Within DFT (r2SCAN), Ni5GeP2 (space group Immm) is found to have a volume-normalized absorption cross section of a small nanosphere in water (400–700 nm) of 21 μm²/μm³ and a volume-normalized absorption cross section of a small nanosphere in water (700–1350 nm) of 5.6 μm²/μm³.
potassium cerium neptunium oxide (K₃CeNp₂O₉) (space group Cm) was studied in r²SCAN shifted to the HSE06 gap, where its energy at which direct absorption first reaches 1 per micrometre equals 3.06 eV, its theoretical absorption onset relative to the band gap equals 0.31 eV, its energy at which direct absorption first reaches 10 per micrometre equals 3.15 eV, its direct absorption coefficient at 589 nm equals 0.00 per μm and its ideal solar cell efficiency for a 0.5 μm thick absorber with direct absorption only equals 3.6 %.
BaSr3Ag4 (space group Pm) was studied in DFT (r2SCAN), where its avg. Bader charge (Ba) equals 1.10 e, its avg. Bader charge (Sr) equals 1.28 e and its avg. Bader charge (Ag) equals -1.23 e.
a (100)-oriented WSb₂O₆ surface (space group P1̄) (Sb termination above O and O, from the bulk band edges) was studied in hybrid DFT (HSE06), where its surface ionization potential (IP) equals 6.37 eV.
Within DFT (r2SCAN), AgCa₁₆Si₇O₃₂ (space group Cm) is found to have a bulk modulus B0 of 95 GPa.
Within DFT (r2SCAN), CaYAu2 (space group P4/mmm) (remark: metallic, and in good metals electrons carry most of the heat) is found to have a B/G of 2.59, a longitudinal sound velocity vL of 3.31 km/s, a transverse acoustic velocity of 1.67 km/s, a mean acoustic wave velocity of 1.87 km/s, a Debye temp. of 195 K and a minimum lattice thermal conductivity of 0.45 W/(m K).
zinc blende BP was studied in HSE06+D3, where its Debye temp. equals 1118 K. Experiment gives it a Debye temperature of 975 K (adamantine, single crystal).
strontium lanthanum niobium oxide (Sr₂LaNbO₆) (space group R3̄) (in the Ba₂LaNbO₆ lattice) was studied in DFT (r2SCAN) (remark: without LO-TO splitting), where its top zone-centre optical mode equals 710 cm^-1.
the Ca-Ag-Zn compound CaAg₂Zn₂ (space group I4/mmm) was studied in DFT (r2SCAN), where its n(Ag 4d) per atom summed over filled states equals 9.9, its occupied Ag 4d band center relative to the Fermi level equals -5.19 eV, its n(Zn 3d) per atom summed over filled states equals 10 and its occupied Zn 3d band center relative to the Fermi level equals -7.55 eV.
Within DFT (r2SCAN), CaGeO₃ perovskite (space group Pnma) is found to have a √⟨u_a²⟩ of O at 298 K of 0.075 angstrom, an RMS atomic displacement (O, b axis, 298 K) of 0.073 angstrom and a root mean square atomic displacement (O, ∥ c, 298 K) of 0.071 angstrom.
sodium titanium vanadium nitride (NaTi₂VN₄) (space group R3̄m) was studied in DFT (PBEsol), where its total magnetic moment per atom equals 0.00 μB per atom.
Within HSE06+D3, CAuClSe (space group Cmcm) (ε_biax = -1.5% in the (010) plane, all other strains zero) is found to have a theoretical energy band gap of 2.92 eV.
the Au-Ag compound Au₈Ag₃ (space group C2/m) ((001) plane strained biaxially by +3%) was studied in DFT (PBEsol), where its cell volume per atom equals 17.1 Å^3/atom.
Within r²SCAN+rVV10 with HSE06 band edges, an O dopant on an As site (O_As) in CaAl2Si2-type Cd₂BaAs₂ (at the chemical potential limit most favorable to the defect) (remark: further charges may be stable) is found to have a defect formation energy at the valence band maximum (q = +1) of 1.30 eV, a defect formation energy at the valence band maximum (q = 0) of 1.92 eV and a defect formation energy at the valence band maximum (q = -1) of 2.36 eV.
barium strontium gallium silicide (Ba₂SrGa₂Si₂) (space group Immm) was studied in DFT (r2SCAN), where its magnitude of the Sr quadrupole coupling constant equals 13.6 MHz, its highest Sr NQR frequency equals 2.19 MHz, its gallium electric field gradient (Vzz) equals 4.00 ×10²¹ V/m², its (Vxx − Vyy)/Vzz at the Ga site equals 0.75, its magnitude of the Ga quadrupole coupling constant equals 16.5 MHz and its highest Ga NQR frequency equals 9.02 MHz.
the VSi₂/Si (110) interface, with Sc segregated at the interface was studied in DFT (r2SCAN), where its interfacial energy equals 1.06 J/m^2.